TaNb3Pd4 (space group I4/mmm) by r2SCAN+D3(BJ)-ATM+SOC → cell volume V 255.3 Å³, number of atoms in the cell 16
Au3Cu2Sb (space group Cmmm, no. 65) by HSE06 hybrid DFT → cell volume V (Z = 2) 203.6 Å³, volume per atom 16.97 Å³
Al2O5Si (space group Cmcm, no. 63) by SCAN+rVV10 → cell volume V (Z = 4) 292.2 Å³
Pb5S3Te2 (space group C2/m, no. 12) by AM05 → cell volume V 575.5 Å³, number of atoms in the cell 20
C3MnVY2 (space group Cm, no. 8) by r2SCAN meta-GGA → cell volume V 196.1 Å³, number of formula units Z 2, volume per atom 14.01 Å³
BTi (space group Cmcm, no. 63) by MACE-MPA-0 (machine-learned potential) → cell volume V (Z = 4) 84.08 Å³
HfYZn2 (space group P4/mmm, no. 123) by MS-B86bl → cell volume V (Z = 1) 80.11 Å³
AlCrCu (space group P4/nmm, no. 129) by SevenNet-l3i5 (machine-learned potential) → cell volume V 77.18 Å³, number of formula units Z 2, volume per atom 12.86 Å³
Mg22SnTe24 (space group P-42m, no. 111) by r2SCAN+rVV10 → cell volume V (47 atoms) 1583 Å³
Rh3Ti2 (space group I4/mmm, no. 139) by r2SCAN meta-GGA → cell volume V 146.6 Å³, number of atoms in the cell 10, volume per atom 14.66 Å³
AgAuCl4 (space group C2/m, no. 12) by PET-MAD-S 1.6+D3(BJ) (machine-learned potential) → cell volume V (Z = 2) 306.3 Å³
ClFeMoO4 (space group P4/nmm, no. 129) by rev-vdW-DF2 (remark: not the ground state) → cell volume V 239.7 Å³, number of formula units Z 2
CoTe2V (space group P21/c, no. 14) by r2SCAN+rVV10 → cell volume V (16 atoms) 363.0 Å³
H2I4KRb (space group I4, no. 79) by r2SCAN meta-GGA → cell volume V 1755 Å³, number of formula units Z 6, volume per atom 36.55 Å³
PtRh2Sn4 (space group R-3m, no. 166) by r2SCAN meta-GGA → cell volume V (hexagonal axes) 427.4 Å³, number of formula units Z 3, volume per atom 20.35 Å³
MgPb4S5 (space group R3m) by DFT-LDA → cell volume V (hexagonal axes) 912.3 Å³, number of formula units Z 3, volume per atom 30.41 Å³
Co6NbW (space group P4/mmm, no. 123) by PET-MAD-S 1.6 (machine-learned potential) → cell volume V 91.96 Å³, number of atoms in the cell 8
Ca4OP2 (space group I4/mmm, no. 139) by PET-OMat-S (machine-learned potential) → cell volume V 307.4 Å³, number of formula units Z 2
GaN6P3 (space group I-42d, no. 122) by r2SCAN meta-GGA → cell volume V (40 atoms) 426.8 Å³
SSeTlY (space group P-6m2, no. 187) by MS-PBEl → cell volume V (8 atoms) 225.8 Å³
AgCsSe3U (space group Cmcm, no. 63) by r2SCAN+rVV10 → cell volume V (Z = 4) 721.7 Å³
LiBO2 (space group R-3c) by r2SCAN meta-GGA → cell volume V (hexagonal axes, 72 atoms) 650.9 Å³
Al2Au4GaInS8 (space group Amm2, no. 38) by r2SCAN meta-GGA → cell volume V 694.1 Å³, number of formula units Z 2
ZrAgAl (space group P-6m2) by LAK → cell volume V (Z = 1) 58.45 Å³, volume per atom 19.48 Å³
CuZr (space group Cm, no. 8) by DFT (PBEsol) → cell volume V (Z = 8) 270.3 Å³, volume per atom 16.89 Å³
Al3Co (space group P4/mmm, no. 123) by DFT (PBEsol) → cell volume V 55.78 Å³, number of formula units Z 1, volume per atom 13.94 Å³
GeNi (space group P63/mmc, no. 194) by DFT (PBEsol) → cell volume V 54.48 Å³, number of formula units Z 2
GaLiS2 (space group I-42d, no. 122) by HSE06 hybrid DFT → cell volume V 319.4 Å³, number of atoms in the cell 16, volume per atom 19.96 Å³
AlAs3Ba3 (space group Cmce, no. 64) by MACE-MPA-0 (machine-learned potential) → cell volume V (Z = 8) 1851 Å³, volume per atom 33.06 Å³
BeLiSi (space group P63/mmc, no. 194) by DFT (PBEsol) → cell volume V 73.98 Å³, number of atoms in the cell 6
NbNiSi4Zr2 (space group Pm, no. 6) by DFT (PBE) → cell volume V (Z = 1) 127.1 Å³, volume per atom 15.89 Å³
GeHfNi (space group Pnma, no. 62) by DFT (PBEsol) → cell volume V (12 atoms) 178.4 Å³